First-principles data

Formula & Functional & Remark & Result \\
\hline
Ti (0001) on lithium niobate-type LiTaO$_{3}$ (11$\bar{2}$0) & r2SCAN+rVV10 with HSE06 band edges & - & n-type Schottky barrier 1.01 eV \\
Pm-3m ThTe(110) on R-3m CuAlO2(01-12) & r2SCAN+rVV10 with HSE06 band edges & this method failed a lab check: a barrier's change between two metals on one substrate & n-type Schottky barrier 0.853 eV; p-type Schottky barrier 2.64 eV \\